Calculated properties

Pd5Rh4Fe4 [No. 87]
functional: DFT (r2SCAN)
magnetic moment per atom: 1.46 Bohr magnetons per atom

Ni3Pt2Co [No. 47], at p = 4 GPa
functional: DFT-LDA
magnetic moment per atom: 0.69 Bohr magnetons per atom

NbFr2Te3O12 [No. 166]
functional: DFT (r2SCAN)
magnetic moment per atom: 0.00 Bohr magnetons per atom

Na2CrTiSe4 [P2/m]
functional: DFT (r2SCAN)
magnetic moment per atom: 0.50 Bohr magnetons per atom

MgScGe [No. 189]
functional: DFT (r2SCAN)
magnetic moment per atom: 0.32 Bohr magnetons per atom

Pt4Ta3, (110)-oriented slab, about 7 Å thick, with molybdenum in place of the outermost tantalum
functional: EV93
magnetic moment per atom: 0.15 Bohr magnetons per atom

Co2NiTi [No. 123], at p = 7.5 GPa
functional: AM05
magnetic moment per atom: 0.37 Bohr magnetons per atom

HfVSe2Te2 [P3m1]
functional: rev-vdW-DF2
magnetic moment per atom: 0.19 Bohr magnetons per atom

Ni2MnSc [No. 123]
functional: DFT (r2SCAN)
magnetic moment per atom: 1.09 Bohr magnetons per atom

Cd3Tm [No. 221]
functional: DFT-LDA
magnetic moment per atom: 0.31 Bohr magnetons per atom

HoIr [Pm-3m]
functional: r2SCAN+D4
remark: in its own antiferromagnetic order; 4f moments left out
magnetic moment per atom: 0.00 Bohr magnetons per atom

FeMgCl6 [No. 148], ferromagnetic order
functional: hybrid DFT (HSE06)
magnetic moment per atom: 0.25 Bohr magnetons per atom

InYbI4 [No. 10]
functional: r2SCAN+rVV10
magnetic moment per atom: 0.00 Bohr magnetons per atom

CrBaNa2O4 [No. 121]
functional: r2SCAN+U
magnetic moment per atom: 0.00 Bohr magnetons per atom

eta-Mn3N2 [I4/mmm]
functional: DFT (r2SCAN)
magnetic moment per atom: 0.00 Bohr magnetons per atom

OsCuF6 [No. 148]
functional: DFT (r2SCAN)
magnetic moment per atom: 0.38 Bohr magnetons per atom